Computed values

r²SCAN predicts that Fe$_{7}$Be$_{6}$Al in #123 has a shear elastic modulus of 86 GPa and a modulus of elasticity of 217 GPa.